Within PBEsol, ordered Hf0.5Ti0.5O2 (P2/c) is found to have a mean bond length at the Ti site for 6-fold coordination of 1.967 Å.